Simulation summary

When ordered Rb0.5K0.5BaP [P-4m2, No. 115] is calculated with PBEsol, the unit cell volume is 219.6 Å³ and the number of atoms in the cell is 6. When actinium oxyiodide (AcOI) [Pnma, No. 62] is calculated with PBE, the unit-cell volume is 369.7 Å³ and the number of atoms in the cell is 12. We ran r2SCAN+rVV10 on H9N3S4W [Pnma, No. 62] and found that its volume of the conventional unit cell is 847.3 Å³ and its number of formula units Z is 4. When PdRh2S4 [Fd-3m] is calculated with r2SCAN, the unit-cell volume (56 atoms) is 972.2 Å³ and the volume per atom is 17.36 Å³. We ran PET-OMat-S (machine-learned potential) on barium nitridoborate (Ba3B2N4) [P212121, No. 19] and found that its unit cell volume (36 atoms) is 714.6 Å³ and its volume per atom is 19.85 Å³. When AgZn2In [Cm] is calculated with r2SCAN, the unit-cell volume (8 atoms) is 144.5 Å³. When La3Pd [Cmcm, No. 63] is calculated with r2SCAN+SOC, the unit cell volume (16 atoms) is 503.7 Å³. We ran r2SCAN+rVV10 on Nb2Se3 [P63/mmc, No. 194] and found that its conventional cell volume (Z = 2) is 202.2 Å³ and its volume per atom is 20.22 Å³. When NbSi8Ti2Zr [Pm, No. 6] is calculated with r2SCAN, the conventional cell volume is 180.2 Å³, the number of formula units Z is 1 and the volume per atom is 15.02 Å³. We ran PBE on SnSi7Ge8 [Cm] and found that its volume of the conventional unit cell (32 atoms) is 729.9 Å³ and its volume per atom is 22.81 Å³. We ran LDA on Ga2S2Se [Cm, No. 8] and found that its volume of the conventional unit cell (Z = 4) is 469.3 Å³. When Ag4MgSc [F-43m, No. 216] is calculated with r2SCAN, the cell volume V is 461.5 Å³ and the number of formula units Z is 4. When NaTlMnH6 [F-43m] is calculated with PBEsol (remark: not the ground state), the volume of the unit cell (Z = 4) is 417.7 Å³ and the volume per atom is 11.60 Å³. When AuLaPb [P63/mmc, No. 194] is calculated with r2SCAN, the volume of the conventional unit cell (6 atoms) is 166.7 Å³. We ran r2SCAN on Cd4MgSe5 [I-4m2, No. 119] and found that its unit cell volume is 566.8 Å³, its number of formula units Z is 2 and its volume per atom is 28.34 Å³. When Ca3YAl8 [P3m1] is calculated with r2SCAN, the unit cell volume (Z = 1) is 251.2 Å³. When PbNi19O20 [P4/nmm] is calculated with r2SCAN+U, the cell volume (Z = 2) is 796.0 Å³. We ran PET-OMat-S (machine-learned potential) on HfMnP [P4/nmm, No. 129] and found that its cell volume V is 86.55 Å³ and its number of atoms in the cell is 6. We ran r2SCAN on Cl6KMgSb [P312, No. 149] and found that its cell volume is 267.4 Å³, its number of atoms in the cell is 9 and its volume per atom is 29.71 Å³. We ran N12 on ordered Pt5Si0.5Ge0.5 [P-1, No. 2] (remark: doubtful: it relaxed to a cell whose proportions differ from the given one's by over 8%) and found that its conventional cell volume is 180.3 Å³ and its number of atoms in the cell is 12. When BIr2Tm [P6222, No. 180] is calculated with PBE, the unit-cell volume (12 atoms) is 187.0 Å³ and the volume per atom is 15.58 Å³. We ran GFN1-xTB (tight binding) on B2NP [R3m, No. 160] and found that its unit cell volume (hexagonal axes, Z = 3) is 107.7 Å³ and its volume per atom is 8.972 Å³. We ran r2SCAN on Sb7Sn [R-3, No. 148] and found that its conventional cell volume (hexagonal axes, 24 atoms) is 724.7 Å³ and its volume per atom is 30.20 Å³. When CeO2S2Zr [R3m, No. 160] is calculated with SevenNet-l3i5+D3(BJ) (machine-learned potential), the volume of the conventional unit cell (hexagonal axes) is 345.0 Å³ and the number of formula units Z is 3.